{"formula": "Ge1 In1 Se3", "sg": "P-31m", "case": "at 600 K", "xc": "r2SCAN+rVV10", "κ_L [W m-1 K-1]": 1.7, "isotopically pure κ_ph [W m-1 K-1]": 1.7, "lattice thermal conductivity at a grain size of 100 nm [W m-1 K-1]": 1.3, "phonon thermal diffusivity D_ph [mm²/s]": 1.1, "ρc_v [MJ/(m³ K)]": 1.60, "specific-heat-weighted anharmonic phonon linewidth in percent of frequency": 4.3}
{"formula": "β-NaFeO2-type CdGeN2", "case": "at 600 K", "xc": "DFT-r2SCAN", "lattice thermal conductivity along the a axis [W m-1 K-1]": 10, "lattice thermal conductivity along [010] [W m-1 K-1]": 12, "LTC along the c-axis [W m-1 K-1]": 12}
{"formula": "As2 O7 Zr1", "sg": "C2/c", "case": "at 300 K", "xc": "DFT-r2SCAN", "lattice thermal conductivity along the a axis [W m-1 K-1]": 5.3, "lattice thermal conductivity along [010] [W m-1 K-1]": 3.6, "LTC along the c-axis [W m-1 K-1]": 5.8}
{"formula": "MgTeO4", "sg": "Cmmm", "case": "at 600 K", "xc": "DFT-r2SCAN", "lattice thermal conductivity along the a axis [W m-1 K-1]": 13, "lattice thermal conductivity along [010] [W m-1 K-1]": 4.8, "LTC along the c-axis [W m-1 K-1]": 22}
{"formula": "Y2V2O7", "sg": "P-1", "case": "at 600 K", "xc": "r2SCAN+U", "κ_L [W m-1 K-1]": 3.4, "isotopically pure κ_ph [W m-1 K-1]": 3.4, "lattice thermal conductivity at a grain size of 100 nm [W m-1 K-1]": 2.7, "phonon thermal diffusivity D_ph [mm²/s]": 1.3, "ρc_v [MJ/(m³ K)]": 2.63, "specific-heat-weighted anharmonic phonon linewidth in percent of frequency": 3.9}
{"formula": "CaGaO(BO3)", "sg": "Ccc2", "case": "at 300 K", "xc": "DFT-r2SCAN", "κ_L [W m-1 K-1]": 3.5, "isotopically pure κ_ph [W m-1 K-1]": 3.5, "lattice thermal conductivity at a grain size of 100 nm [W m-1 K-1]": 2.5, "phonon thermal diffusivity D_ph [mm²/s]": 1.7, "ρc_v [MJ/(m³ K)]": 2.08, "specific-heat-weighted anharmonic phonon linewidth in percent of frequency": 2.5}
{"formula": "Co2 Si1", "sg": "Pnma", "case": "at 300 K", "xc": "DFT-r2SCAN", "remark": "metallic, and in good metals electrons carry most of the heat; the lattice part leaves out scattering by electrons, so may be too high", "lattice thermal conductivity along the a axis [W m-1 K-1]": 6.9, "lattice thermal conductivity along [010] [W m-1 K-1]": 11, "LTC along the c-axis [W m-1 K-1]": 9.4}
{"formula": "Ba2 O10 Ru3", "sg": "C2/m", "case": "at 600 K", "xc": "DFT-r2SCAN", "κ_L [W m-1 K-1]": 1.1, "isotopically pure κ_ph [W m-1 K-1]": 1.1, "lattice thermal conductivity at a grain size of 100 nm [W m-1 K-1]": 1.0, "phonon thermal diffusivity D_ph [mm²/s]": 0.37, "ρc_v [MJ/(m³ K)]": 2.97, "specific-heat-weighted anharmonic phonon linewidth in percent of frequency": 7.4}
{"formula": "corundum-type In2S3", "case": "at 600 K", "xc": "DFT-r2SCAN", "κ_L [W m-1 K-1]": 1.9, "isotopically pure κ_ph [W m-1 K-1]": 1.9, "lattice thermal conductivity at a grain size of 100 nm [W m-1 K-1]": 1.4, "phonon thermal diffusivity D_ph [mm²/s]": 1.0, "ρc_v [MJ/(m³ K)]": 1.82, "specific-heat-weighted anharmonic phonon linewidth in percent of frequency": 6.4}
{"formula": "ordered BaSe0.25S0.75", "sg": "P2/m", "case": "at 600 K", "xc": "r2SCAN+rVV10", "κ_L [W m-1 K-1]": 1.9, "isotopically pure κ_ph [W m-1 K-1]": 1.9, "lattice thermal conductivity at a grain size of 100 nm [W m-1 K-1]": 1.4, "phonon thermal diffusivity D_ph [mm²/s]": 1.5, "ρc_v [MJ/(m³ K)]": 1.24, "specific-heat-weighted anharmonic phonon linewidth in percent of frequency": 5.4}
{"formula": "Mn1 O3 Y1", "sg": "P6_3cm", "case": "at 600 K", "xc": "r2SCAN+U", "κ_L [W m-1 K-1]": 5.1, "isotopically pure κ_ph [W m-1 K-1]": 5.1, "lattice thermal conductivity at a grain size of 100 nm [W m-1 K-1]": 3.7, "phonon thermal diffusivity D_ph [mm²/s]": 1.6, "ρc_v [MJ/(m³ K)]": 3.11, "specific-heat-weighted anharmonic phonon linewidth in percent of frequency": 5.3}
{"formula": "Se3 Sr1 Zr1", "sg": "Pnma", "case": "at 600 K", "xc": "r2SCAN+rVV10", "lattice thermal conductivity along the a axis [W m-1 K-1]": 0.70, "lattice thermal conductivity along [010] [W m-1 K-1]": 1.6, "LTC along the c-axis [W m-1 K-1]": 0.61}
{"formula": "O5 Sc2 Zn2", "sg": "R3m", "case": "at 600 K", "xc": "DFT-r2SCAN", "lattice thermal conductivity along the a axis [W m-1 K-1]": 5.6, "lattice thermal conductivity along [010] [W m-1 K-1]": 5.6, "LTC along the c-axis [W m-1 K-1]": 4.0}
{"formula": "La3Al5O12 garnet", "case": "at 600 K", "xc": "DFT-r2SCAN", "κ_L [W m-1 K-1]": 4.2, "isotopically pure κ_ph [W m-1 K-1]": 4.2, "lattice thermal conductivity at a grain size of 100 nm [W m-1 K-1]": 2.8, "phonon thermal diffusivity D_ph [mm²/s]": 1.3, "ρc_v [MJ/(m³ K)]": 3.17, "specific-heat-weighted anharmonic phonon linewidth in percent of frequency": 3.2}
{"formula": "ordered MoTe0.5Se1.5", "sg": "P-6m2", "case": "at 300 K", "xc": "r2SCAN+rVV10", "lattice thermal conductivity along the a axis [W m-1 K-1]": 39, "lattice thermal conductivity along [010] [W m-1 K-1]": 39, "LTC along the c-axis [W m-1 K-1]": 1.2}
{"formula": "Lu1 Rb2 S4 Sc1", "sg": "P-3m1", "case": "at 600 K", "xc": "r2SCAN+rVV10", "lattice thermal conductivity along the a axis [W m-1 K-1]": 2.5, "lattice thermal conductivity along [010] [W m-1 K-1]": 2.5, "LTC along the c-axis [W m-1 K-1]": 1.1}
{"formula": "Mg2 O3 Zn1", "sg": "Cmc2_1", "case": "at 600 K", "xc": "DFT-r2SCAN", "κ_L [W m-1 K-1]": 13, "isotopically pure κ_ph [W m-1 K-1]": 14, "lattice thermal conductivity at a grain size of 100 nm [W m-1 K-1]": 8.7, "phonon thermal diffusivity D_ph [mm²/s]": 4.1, "ρc_v [MJ/(m³ K)]": 3.24, "specific-heat-weighted anharmonic phonon linewidth in percent of frequency": 1.7}
{"formula": "ScAlCO", "sg": "P63mc", "case": "at 300 K", "xc": "DFT-r2SCAN", "κ_L [W m-1 K-1]": 26, "isotopically pure κ_ph [W m-1 K-1]": 26, "lattice thermal conductivity at a grain size of 100 nm [W m-1 K-1]": 15, "phonon thermal diffusivity D_ph [mm²/s]": 10, "ρc_v [MJ/(m³ K)]": 2.53, "specific-heat-weighted anharmonic phonon linewidth in percent of frequency": 0.93}
{"formula": "Cr1 Ga1 Se3", "sg": "Pnma", "case": "at 300 K", "xc": "DFT-r2SCAN", "lattice thermal conductivity along the a axis [W m-1 K-1]": 5.2, "lattice thermal conductivity along [010] [W m-1 K-1]": 19, "LTC along the c-axis [W m-1 K-1]": 5.8}
{"formula": "Ba1 Ca1 Cd1 Sb2", "sg": "Cmc2_1", "case": "at 600 K", "xc": "r2SCAN+rVV10", "lattice thermal conductivity along the a axis [W m-1 K-1]": 1.1, "lattice thermal conductivity along [010] [W m-1 K-1]": 0.78, "LTC along the c-axis [W m-1 K-1]": 0.68}
{"formula": "CaMn2P2", "sg": "P-3m1", "case": "at 600 K", "xc": "DFT-r2SCAN", "κ_L [W m-1 K-1]": 4.8, "isotopically pure κ_ph [W m-1 K-1]": 4.9, "lattice thermal conductivity at a grain size of 100 nm [W m-1 K-1]": 3.5, "phonon thermal diffusivity D_ph [mm²/s]": 2.3, "ρc_v [MJ/(m³ K)]": 2.08, "specific-heat-weighted anharmonic phonon linewidth in percent of frequency": 2.9}
{"formula": "Cu2 In2 S3 Se1", "sg": "C2", "case": "at 300 K", "xc": "DFT-r2SCAN", "κ_L [W m-1 K-1]": 6.8, "isotopically pure κ_ph [W m-1 K-1]": 6.8, "lattice thermal conductivity at a grain size of 100 nm [W m-1 K-1]": 2.7, "phonon thermal diffusivity D_ph [mm²/s]": 3.9, "ρc_v [MJ/(m³ K)]": 1.75, "specific-heat-weighted anharmonic phonon linewidth in percent of frequency": 2.7}
{"formula": "monoclinic HfO2", "sg": "P2_1/c", "case": "at 300 K", "xc": "DFT-r2SCAN", "lattice thermal conductivity along the a axis [W m-1 K-1]": 12, "lattice thermal conductivity along [010] [W m-1 K-1]": 14, "LTC along the c-axis [W m-1 K-1]": 11, "experimental value": "thermal conductivity = 1.67 W/(m K) (monoclinic, 311 K), thermal conductivity = 1.14 W/(m K) (monoclinic)"}
{"formula": "Bi1 O4 Sc1", "sg": "Cmmm", "case": "at 600 K", "xc": "DFT-r2SCAN", "κ_L [W m-1 K-1]": 10, "isotopically pure κ_ph [W m-1 K-1]": 10, "lattice thermal conductivity at a grain size of 100 nm [W m-1 K-1]": 7.2, "phonon thermal diffusivity D_ph [mm²/s]": 3.4, "ρc_v [MJ/(m³ K)]": 3.00, "specific-heat-weighted anharmonic phonon linewidth in percent of frequency": 3.1}